Computed values

Task: estimate the PET-MAD-S 1.6 (machine-learned potential) result for NiAs-type BaO (P63/mmc) (-1% biaxial strain in the (10-10) plane).
Answer: E_strain 1.459 meV per atom and average of the two in-plane principal stresses (tension taken as positive) -1.179 GPa

Q: What does rVV10 give for Hf5S3Se5Te2 (P3m1) (+4.5% biaxial strain in the (0001) plane, other dimensions held)?
A: The E_strain is 37.22 meV per atom and the average of the two in-plane principal stresses (tension taken as positive) is 4.772 GPa.